First-principles data

At the r²SCAN level, orthorhombic SiTaV (Pnma, No. 62) shows a cell volume (Z = 4) of 173.6 Å³.
At the r2SCANh level, orthorhombic As4BeCd (F222, No. 22) shows a cell volume (Z = 4) of 512.6 Å³.
According to MACE-MPA-0 (machine-learned potential), tetragonal GeMoSi (I4mm, No. 107) has a cell volume (Z = 2) of 86.85 Å³.
According to r2SCAN+rVV10, monoclinic BaPb2Sn3Te6 (C2/m, No. 12) has a cell volume of 829.7 Å³ and a number of atoms in the cell of 24.
According to GGA-PBEsol, SrPbGeSe4 (Ama2) has a cell volume (28 atoms) of 777.9 Å³.
According to PET-MAD-S 1.6 (machine-learned potential), face-centered cubic Au has a cell volume (4 atoms) of 71.27 Å³.
At the r²SCAN level, trigonal AlBN2 (P3m1, No. 156) shows a cell volume (Z = 1) of 32.87 Å³.
At the r²SCAN level, tetragonal NbO4Rh (I41md, No. 109) shows a cell volume (24 atoms) of 269.0 Å³.